Calculated properties

Crystal; Space group; Case; Functional; Calculated VBM–CBM gap [eV]; measured
Cd1 N2 Si1; I4̄2d, no. 122; biaxial ε∥ = +2.4%, (001) plane; DFT-PBEsol; 1.76; -
Al1 Au1 Zr1; F4̄3m, no. 216; biaxial ε∥ = +2%, (001) plane; WC; 0.33; -
Ga2 Zn3; R3̄m, no. 166; -; DFT-r2SCAN; 0.00; -
La1 S1 Te1; P4/nmm, no. 129; -; DFT-HSE06; 0.00; -
Cl5 Fr2 Tl3; C2/m, no. 12; -; r2SCAN+rVV10; 3.17; -
anticotunnite lithium oxide; -; uniaxial strain ∥ [001]: -1.5%; r2SCAN-L; 6.42; unstrained Li2O (Fm-3m): band gap 8.0 eV (single crystal)
F1 Nb1 O9 Ti1 V2; P4/n, no. 85; -; r2SCAN+U+rVV10; 2.54; -
Fe2 O6 Sc1 Ti1; R3, no. 146; -; r2SCAN+U; 1.00; -